Calculated properties

At the MACE-MPA-0 (machine-learned potential) level, Ca1 Mg1 (Cmmm, No. 65) shows a volume of the conventional unit cell (Z = 6) of 377.3 Å³.
According to SCAN, Hf1 Zr1 (R-3m, No. 166) has a volume of the conventional unit cell (hexagonal axes) of 134.5 Å³ and a number of formula units Z of 3.
According to DFT (PBE), cubic perovskite BaRuO₃ (remark: doubtful) has a volume of the conventional unit cell (Z = 1) of 66.16 Å³.
According to HSE06 hybrid DFT, Ag1 Au4 Ca2 In6 Y4 Zn1 (Imm2, No. 44) has a unit cell volume (36 atoms) of 830.2 Å³.
At the r2SCAN meta-GGA level, Be3 Si1 Zr2 (P6/mmm, No. 191) shows a unit cell volume of 169.0 Å³, a number of atoms in the cell of 12 and a volume per atom of 14.08 Å³.
According to PET-OMat-S (machine-learned potential), Al1 H6 Rb3 (Fm-3m, No. 225) has a cell volume of 704.3 Å³ and a number of formula units Z of 4.
At the r2SCAN meta-GGA level, Rh5CoAl4 (P4/mmm) shows a unit-cell volume (Z = 1) of 131.4 Å³.
According to r2SCAN+rVV10, HfRh4In3 (I4/mmm) has a conventional cell volume of 261.9 Å³ and a number of atoms in the cell of 16.
According to DFT (PBEsol), K1 Li1 Te1 (P4/nmm, No. 129) has a cell volume V of 173.4 Å³ and a number of formula units Z of 2.
According to LAK, N2 Si1 Zn1 (P3m1, No. 156) has a unit cell volume (Z = 1) of 42.98 Å³.
According to WC, Cu2 La1 Ni1 (R-3m, No. 166) has a volume of the conventional unit cell (hexagonal axes, Z = 3) of 209.7 Å³.
At the r2SCAN meta-GGA level, Ta2NbCN2 (Pm) shows a unit cell volume (6 atoms) of 70.03 Å³ and a volume per atom of 11.67 Å³.
According to DFT (PBE), Ca1 Hf1 O6 Sr1 Ti1 (F-43m, No. 216) has a unit cell volume (40 atoms) of 518.0 Å³.
According to DFT (PBEsol), Hf2MoCu (Fm-3m) has a volume of the conventional unit cell (16 atoms) of 271.7 Å³ and a volume per atom of 16.98 Å³.
According to DFT (PBEsol), O6 Sn1 Sr2 Ti1 (P4/mmm, No. 123) has a volume of the conventional unit cell of 126.0 Å³ and a number of atoms in the cell of 10.
At the DFT (PBEsol) level, C15 ScAl2 (Fd-3m) shows a volume of the conventional unit cell (24 atoms) of 427.0 Å³ and a volume per atom of 17.79 Å³.